Compound & Space group & Case & Theory & Remark & Result \\
\hline
SnRh₃Ba₂ & R-3m & - & r2SCAN & - & reflectance (450 nm) 45 %; reflectance (550 nm) 51 %; reflectance (633 nm) 57 %; reflectance (650 nm) 57 % \\
chalcopyrite Ga2AsP & I-42d & - & PBEsol & - & formation energy -0.36 eV/atom \\
InCdRbCl₆ & P312 & - & LDA & doubtful: it includes the strain energy of another functional's geometry & formation energy -1.49 eV/atom \\
W₂Zn₂SrRa₃O₁₂ & R3m & - & r²SCAN shifted to the HSE06 gap & - & refractive index at long wavelengths 2.13; electronic permittivity 4.54; refractive index at 589 nm 2.19; birefringence at long wavelengths 0.001; birefringence at 589 nm 0.001; Abbe number 28 \\
Ti4SiPN2 & P-6m2 & - & r2SCAN & - & states at the Fermi level 0.35 per eV per atom \\
AuY₃C & Pnma & - & r2SCAN & - & states at the Fermi level per eV per atom of its element (Y 4d) 0.90; states at the Fermi level per eV per atom of its element (Au 5d) 0.056; states at the Fermi level per eV per atom of its element (C 2p) 0.21 \\
cubic CdS(110)/cubic CuBr(110) interface & - & - & r²SCAN+rVV10 & - & work of separation 0.83 J/m²; shortest distance across 2.18 Å; interface dipole -0.16 eV \\
La₂NSeF & C2/m & at 300 K & r2SCAN & - & cubic forces at classical thermal displacements percent of harmonic 15; four phonon percent of heat carrying phonons scattering 11; tunnelling percent of conductivity 5 \\